r²SCAN+rVV10 gives C24H18Cu2I2N4O3 in C2, no. 5 an exfoliation energy without relaxing the layer of 18.2 meV/Å², a layer spacing in the crystal of 5.39 Å and a shortest contact between layers of 2.35 Å.